r²SCAN predicts that CuCr4GeS8 (space group F-43m) (for T = 600 K) has a cutoff frequency for 50% of the phonon heat transport of 59 1/cm and a cutoff frequency for 90% of the phonon heat transport of 159 1/cm. r²SCAN gives Ti2S (space group Pnnm) (at 300 K) a median mean free path (MFP) of heat-conducting phonons of 41 nm, a thermal-conductivity-weighted median phonon group velocity of 3.8 km s⁻¹ and a median phonon lifetime (heat-carrying modes) of 9.9 ps. r²SCAN with HSE06 band edges gives a B-for-Si substitution in defect zinc-blende Si3P4 (remark: further charges may be stable) an unpaired electron count at charge 0 of 1 and an unpaired electron count at charge -1 of 0.00. r²SCAN shifted to the HSE06 gap gives Ti2Ru3Sb2 (space group R3m) a theoretical absorption edge offset above Eg of 0.33 eV, an absorption threshold for vertical transitions at α = 10 μm⁻¹ of 1.78 eV, an α_direct at λ = 589 nm of 51 per μm and an ideal solar cell efficiency for a 0.5 μm thick absorber with direct absorption only of 23.1 %. r²SCAN predicts that CaPd3B (space group P21/m) has a Ca-site Vzz of -1.12 ×10²¹ V/m², an asymmetry parameter of the electric field gradient at Ca of 0.01, a magnitude of e²qQ/h at the Ca site of 1.10 MHz, a highest NQR transition frequency for Ca of 0.237 MHz, a B-site Vzz of 0.36 ×10²¹ V/m² and an asymmetry parameter of the electric field gradient at B of 0.86. r²SCAN gives Ca6Al3Si8N18 (space group P1) an average QTAIM atomic volume of Ca of 12.3 Å³, an average QTAIM atomic volume of Al of 3.8 Å³, an average QTAIM atomic volume of Si of 3.3 Å³ and an average QTAIM atomic volume of N of 16.9 Å³. HSE gives negative charge carriers (e⁻) in Pr2Ti2O5S2 (space group I4/mmm) a peak thermoelectric power factor per relaxation time at 300 K of 9.4 ×10¹⁰ W/(m K² s), a peak thermoelectric power factor per relaxation time at 600 K of 19 ×10¹⁰ W/(m K² s) and a peak thermoelectric power factor per relaxation time at 900 K of 27 ×10¹⁰ W/(m K² s). r²SCAN predicts that Ba4N2HCl (space group R-3m) (on the lattice of Sr4N2HCl) has a wavenumber of the lowest-lying optical phonon at the Brillouin zone centre (negative if imaginary) of 37.71 1/cm. r²SCAN+U predicts that V2Si2O7 (space group P-1) (at 300 K) has a cutoff frequency for 50% of the phonon heat transport of 86 1/cm and a cutoff frequency for 90% of the phonon heat transport of 315 1/cm. r²SCAN predicts that yttrium oxycarbonate (space group Cmcm) (for T = 300 K) has a κph of 3.9 W/(m·K), a lattice thermal conductivity κ_pure of isotopically pure material of 3.9 W/(m·K), a lattice thermal conductivity at a grain size of 100 nm of 2.9 W/(m·K), a lattice thermal diffusivity of 1.6 mm²/s, a CV per unit volume of 2.37 MJ/(m³ K) and a heat-capacity-weighted anharmonic linewidth-to-frequency ratio in percent of 5.2. r²SCAN+rVV10 shifted to the HSE06 gap gives Cs2Mg(SCN)4·2H2O (space group C2/c) a refractive index at 589 nm at 23° to the c axis of 1.64, a refractive index at 589 nm for light polarized along b of 1.92 and a refractive index n at 20° from [100] (λ = 589 nm) of 1.99. r²SCAN with HSE06's shift gives Sn8Se51S41 glass (remark: a learned potential made the glass) a real part of the refractive index at 1550 nm of 2.450.